WC run on Mn6InGaC2 [P4/mmm] (remark: another spin order may be lower) finished: net moment = 10.17 μB/formula unit
r2SCAN+rVV10 run on SrRhGe [P4/nmm] finished: net moment = 0.00 μB/formula unit
TASK run on RuCu5Pd3 [Imm2] (remark: another spin order may be lower) finished: net moment = 2.89 μB/formula unit
r2SCAN+rVV10 run on Te2S3 [Cm] finished: net moment = 0.00 μB/formula unit
r²SCAN run on NiCuAl3 [P3m1] finished: net moment = 0.00 μB/formula unit
r2SCAN+U run on Li2CuFeRh4O9 [R3m] (remark: the magnetic order is undecided) finished: net moment = 0.00 μB/formula unit
r²SCAN run on KBiSCl2 [P2_1/m] finished: net moment = 0.00 μB/formula unit
LDA run on full-Heusler Co2FeAl finished: net moment = 4.84 μB/formula unit
r2SCAN+rVV10 run on KCa2PdSbO6 [C2/c] finished: net moment = 0.00 μB/formula unit
r²SCAN run on CaPt2O6 [P-31m] finished: net moment = 2.00 μB/formula unit
r2SCAN+U run on Cr2SbO6 [P4_2/mnm] finished: net moment = 5.00 μB/formula unit
GGA-PBEsol run on MgInVCl6 [P312] (remark: another spin order may be lower) finished: net moment = 2.00 μB/formula unit
r²SCAN run on CoNi3 [C2/m] (remark: another spin order may be lower) finished: net moment = 3.86 μB/formula unit
GGA-PBE run on Mo3Cr3Pb2 [R32] (remark: another spin order may be lower) finished: net moment = 2.57 μB/formula unit